DFT results

rhombohedral FeLaO₃ | r2SCAN+U | unit cell volume (hexagonal axes): 364.8 Å³ | number of atoms in the cell: 30 | volume per atom: 12.16 Å³
GeO₂ (Fddd) | PBEsol | cell volume: 794.3 Å³ | number of atoms in the cell: 48
Au₄La₃Ca₃ (Amm2) | r²SCAN | cell volume (Z = 2): 572.4 Å³ | volume per atom: 28.62 Å³
SnCdPb₂S₄ (Pmm2) | PET-OMAD-S (machine-learned potential) | cell volume: 188.9 Å³ | number of atoms in the cell: 8 | volume per atom: 23.61 Å³
GaSr₂SbO₆ (I4/m) | PBE | unit-cell volume: 253.2 Å³ | number of formula units Z: 2 | volume per atom: 12.66 Å³
thortveitite-type V₂Zn₂O₇ | r2SCAN+rVV10 | cell volume (22 atoms): 262.7 Å³
Fe₂BaO₄ (P3̄1m) | r2SCAN+U | unit-cell volume: 221.9 Å³ | number of atoms in the cell: 14
CuAg₃Br₄ (R3̄m) | PET-OMAD-S (machine-learned potential) | unit cell volume (hexagonal axes): 519.6 Å³ | number of formula units Z: 3